{"compound": "Y-Cu-Ga compound Y2Cu5Ga5", "space_group": "Pmmm, No. 47", "method": "r²SCAN", "density of states at the Fermi level [per eV per atom]": 0.39}
{"compound": "Sr-Zn compound Sr4Zn", "space_group": "I4/mmm, No. 139", "method": "BEEF-vdW", "volume per atom [Å³ per atom]": 45.2}
{"compound": "FeTa4Te4 (iron tantalum telluride)", "space_group": "Pbam, No. 55", "method": "r2SCAN+rVV10", "avg. Bader vol. (Fe) [Å^3]": 13.1, "avg. Bader vol. (Ta) [Å^3]": 15.6, "avg. Bader vol. (Te) [Å^3]": 39.7}
{"compound": "InFeF6 (indium iron fluoride)", "space_group": "P-1, No. 2", "system": "uniaxial [11-20] strain of -1%", "method": "GGA-PBEsol", "volume per atom [Å³ per atom]": 14.1}
{"compound": "Cr-Co-Al-Ga compound Cr2Co2AlGa", "space_group": "Amm2, No. 38", "system": "SL with (m, n) = (1, 1)", "method": "OFR2", "N(E) within ~0.4 eV of EF [states/eV per atom]": 0.827, "spin polarization near EF [%]": 13.20, "maximum site-projected spin moment [μ_B]": 0.203}
{"compound": "BaTm2Se4 (barium thulium selenide)", "space_group": "Pnma, No. 62", "system": "temperature: 600 K", "method": "r2SCAN+rVV10", "size of cubic forces relative to harmonic forces in per cent for classical thermal motion": 26, "percentage contribution of four-phonon processes to the scattering of heat-carrying phonons": 9, "coherence contribution to lattice thermal conductivity in percent": 15}
{"compound": "Ca-Zr-Pt compound CaZr2Pt2", "space_group": "I4/mmm, No. 139", "method": "r²SCAN", "ratio of absorption cross-section to particle volume for a small sphere suspended in water at wavelengths of 400 to 700 nm [μm²/μm³]": 20, "ratio of absorption cross-section to particle volume for a small sphere suspended in water at wavelengths of 700 to 1350 nm [μm²/μm³]": 7.4}
{"compound": "AuAgSb", "space_group": "F-43m", "system": "(110) surface, 13.6 Å film", "method": "HSEsol", "work function Φ [eV]": 4.92}
{"compound": "Ba4SnSiTe8", "space_group": "Pm, No. 6", "method": "r²SCAN", "theoretical minimum vertical band gap [eV]": 1.128}
{"compound": "layered hexagonal MgMoN2", "method": "HSE", "theoretical band gap Eg [eV]": 1.26}
{"compound": "Ti-Ta-Pt compound Ti3Ta3Pt2", "space_group": "Pmm2, No. 25", "method": "r²SCAN", "average partial charge on titanium by Bader partitioning [e]": 1.11, "average partial charge on tantalum by Bader partitioning [e]": 0.51, "average partial charge on platinum by Bader partitioning [e]": -2.44}
{"compound": "BaCu4Ga2", "space_group": "I4/mcm", "method": "r²SCAN", "heat of formation [eV/atom]": -0.17}
{"compound": "Cu3ZnCr4O12 (copper zinc chromium oxide)", "space_group": "Im-3, No. 204", "method": "r2SCAN+U", "volume per atom [Å³ per atom]": 9.3}
{"compound": "Bi2Mg5NiO9 (bismuth magnesium nickel oxide)", "space_group": "Aem2, No. 39", "method": "r2SCAN+U", "volume per atom [Å³ per atom]": 11.6}
{"compound": "W2MoGeC4", "space_group": "P3m1, No. 156", "system": "+0.5% equibiaxial strain in (11-20)", "method": "GGA-PBEsol", "N(E) within ~0.2 eV of EF [states/eV per atom]": 0.494, "strain energy [meV per atom]": 0.622, "average in-plane stress (σxx + σyy)/2 (tensile > 0) [GPa]": 1.698}
{"compound": "B2NP", "space_group": "P3m1, No. 156", "method": "LC-ωPBE", "theoretical minimum vertical band gap [eV]": 7.050}